Crystal & Space group & Case & Theory & Result \\
\hline
B2 FeSi & - & iridium dopant on a silicon site, site fraction 1/16 & SOGGA & density of states within about 0.4 eV of the Fermi level 0.615 states/eV per atom \\
Sc3CuZn3Si2 & P-62m & - & WC & density of states within about 0.4 eV of the Fermi level 0.330 states/eV per atom \\
NbPt3 & I4/mmm & - & r2SCAN+SOC & density of states within about 0.4 eV of the Fermi level 0.522 states/eV per atom \\
CuInO3 & R3m & - & r2SCAN+D3(BJ) & density of states within about 0.4 eV of the Fermi level 0.355 states/eV per atom \\
Ag2BiGaSe4 & P1 & Cm ordering & PBEsol & density of states within about 0.4 eV of the Fermi level 0.281 states/eV per atom; energy relative to the C2/m order 13.24 meV/atom \\
Sn3Ge7Si2 & Cm & As substituting for Ge (site 3 of 7), 1 in 21 & MS0 & density of states within about 0.4 eV of the Fermi level 0.155 states/eV per atom \\
Nb3WO8 & Pm-3m & - & PBEsol & density of states within about 0.4 eV of the Fermi level 1.040 states/eV per atom \\
Fe5Co6Si & Immm & - & HSE12s & density of states within about 0.4 eV of the Fermi level 0.123 states/eV per atom; spin polarisation near the Fermi level 58.28 %; largest spin moment on one atom 3.436 μB \\